[DFT (r2SCAN)] Hf₆PtSn (Pm3̄): formation energy = -0.40 eV per atom
[r2SCAN+rVV10] In2GeSe4 (I222): formation energy = -0.44 eV per atom
[r2SCAN+U] Mn₆O₅F₇ (C2): formation energy = -2.45 eV per atom
[DFT (r2SCAN)] SrPtAl₂Si (I4mm): formation energy = -0.84 eV per atom
[DFT (r2SCAN)] TiNbSn₂ (Pmm2): formation energy = -0.23 eV per atom
[r2SCAN+rVV10] CuRuO4 (I41/a): formation energy = -0.77 eV per atom
[DFT (r2SCAN)] Hf4ZnC3 (P63/mmc): formation energy = -0.87 eV per atom
[DFT (r2SCAN)] Y₃Ir₄Sn₄ (Immm): formation energy = -0.60 eV per atom